Calculated properties

trigonal strontium magnesium phosphide SrMg2P2 (P-3m1, #164), uniaxially strained by +0.8% along [0001] by r2SCAN => lowest optical-branch frequency at the BZ center (negative for an imaginary mode) 126.9 cm⁻¹, average κL at 300 K 7.363 W/mK, in-plane (⊥ c) lattice thermal conductivity at 300 K 8.095 W/mK, c-axis phonon thermal conductivity κph at T = 300 K 5.899 W/mK, isotropic average of the lattice thermal conductivity tensor at 300 K in the absence of isotopic disorder 7.472 W/mK
Mg3RuRh2Sn3 (P-62m) by r2SCAN => CIELAB lightness 78, CIELAB a* -4, b* (CIELAB color) 16, CIELAB chroma C* 17
tetragonal lithium thorium silicide LiTh2Si2 (P4/mbm, #127) by r2SCAN => Si quadrupolar asymmetry parameter ηQ 0.84
KAlGe3O8 (Cm) by r²SCAN shifted to the HSE06 gap => photon energy hν at the 1 per micron onset of direct absorption 5.65 eV, computed excess of the optical onset over the energy gap 0.54 eV, photon energy hν at the 10 per micron onset of direct absorption 6.39 eV, direct contribution to the absorption coefficient at 589 nm 0.00 per μm, maximum theoretical PV efficiency for a 0.5-micrometer-thick absorber (direct absorption only) 0.0 %
orthorhombic ScAlO3(001)/cubic Cs2TeCl6(110) heterostructure by r²SCAN+rVV10 with HSE06 band edges => valence band offset ΔEv (positive if lower in Cs2TeCl6) 0.102 eV, conduction band offset ΔEc (positive if lower in Cs2TeCl6) 3.45 eV
Sc2GeN (P63/mmc), (10-10) surface by RPBE => adsorption energy of atomic nitrogen at the GGA-RPBE level -0.72 eV
orthorhombic intermetallic Ba2RhIr (Amm2, #38) by r2SCAN => Ba 5p PDOS per atom integrated over occupied states 6.0, Ba 5p-band center vs. EF (occupied states) -13.72 eV, Rh 4d PDOS per atom integrated over occupied states 8.6, Rh 4d-band center vs. EF (occupied states) -2.26 eV, Ir 5d PDOS per atom integrated over occupied states 8.4, Ir 5d-band center vs. EF (occupied states) -2.21 eV
F-43m GaAs(110) on Cmce KO(110) by r²SCAN+rVV10 => interfacial work of separation 0.47 J/m^2, minimum atom–atom distance between film and substrate 1.94 Å, interface dipole Δ 1.82 eV
tetragonal zinc manganese telluride ZnMn3Te4 (P4/nmm, #129) by HSE06 => computed bandgap energy 1.45 eV
monoclinic C10H18N2NiO8 (P21/c, #14) by r²SCAN+rVV10 => first-order pressure coefficient of the electronic gap 36.1 meV/GPa, computed volume deformation potential of the band gap aV -0.71 eV, computed direct band gap deformation potential ∂Eg,dir/∂ln V 1.06 eV, d ln μ/d ln V of the magnetic moment μ -0.02, incompressibility K 19.6 GPa
orthorhombic uranium tungsten boride UWB4 (Cmmm, #65), Sr on the U site (SrU), substitution level 1/4 by HSE06 (remark: doubtful) => total magnetic moment per cell 5.502 Bohr magnetons
Sr10MgRu4O20 (I4/m), at 300 K by r2SCAN => phonon frequency at 50% of cumulative κ_lat (grain size 100 nm) 70 cm⁻¹, phonon frequency at 90% of cumulative κ_lat (grain size 100 nm) 305 cm⁻¹
orthorhombic intermetallic TaMo3 (Immm, #71) by r2SCAN => CIELAB lightness 81, CIELAB a* 1, b* (CIELAB color) 0.00, CIELAB chroma C* 1
monoclinic InAl3P2As2 (Cm, #8) by LDA => computed Eg^dir 1.600 eV
GaAlN2 (P3m1), self-trapped electron by r2SCAN (remark: no self-trapped carrier was found) => polaron self-trapping energy 0.00 eV
triclinic C18H13Cl2N3OS (P-1, #2) by r²SCAN+rVV10 => E_f -0.02 eV/atom
rhombohedral potassium scandium zirconium selenide K3Sc3ZrSe8 (R-3m, #166) by r²SCAN + SOC => valence-band spin splitting Δv 0.00 meV, VB spin-splitting coefficient α 0.00 eV Å, spin splitting ΔCB 0.00 meV, spin-splitting coefficient α for conduction electrons 0.00 eV Å
tetragonal intermetallic Ba2Ag4Zn3In (P-4m2, #115) by r2SCAN => elastic modulus c11 74.7 GPa, elastic modulus c12 29.4 GPa, elastic modulus c13 47.0 GPa, elastic modulus c33 60.3 GPa, elastic modulus c44 18.5 GPa, elastic modulus c66 3.0 GPa
PdF2-type CoF2 by r²SCAN+U => mean atomic spin moment of cobalt including its induced spin density 3 Bohr magnetons
BiIn2IrO8 (Cmmm) by r2SCAN => elastic modulus c44 64.5 GPa, elastic modulus c55 88.6 GPa, elastic modulus c66 24.1 GPa
rhombohedral calcium hafnium tungsten nitride Ca3Hf3WN8 (R-3m, #166) by r2SCAN => electron effective mass for density of states calculations 0.37 m_0, effective density of states for electrons at T = 300 K 5.7e+18 cm^-3, gap to the next-higher conduction band 0.46 eV, hole mass 0.55 m_0, effective hole mass for density of states calculations 1.0 m_0, Nv at 300 K 2.7e+19 cm^-3
Ti3Pd2Zn (P4mm) by optB86b-vdW => net magnetic moment μ 0.10 Bohr magnetons per atom
Fe0.69Zr0.19Sc0.12 amorphous alloy by r2SCAN (remark: a learned potential made the glass) => density (d) 6.670 g/cc, mean coordination number (MCN) 12.365, mean bond length ⟨d⟩ 2.783 Å, formation energy 0.056 eV/atom
Ti2VRh (P4/mmm) by optPBE-vdW => lowest optical-branch frequency at the BZ center (negative for an imaginary mode) 152.7 cm⁻¹